Calculated properties

At the r²SCAN+U and HSE06 level, MnSnGeO6 in P42nm shows a longitudinal e_max of 0.11 C m⁻², a max. longitudinal piezo coefficient d of 0.4 pC/N, a largest shear piezoelectric strain coefficient of 0.8 pC/N, an unsigned hydrostatic piezo coefficient d_h of 0.2 pC/N, a longitudinal g_max of 2.6 mV m/N and a (k_t²)_max of 0.0 %.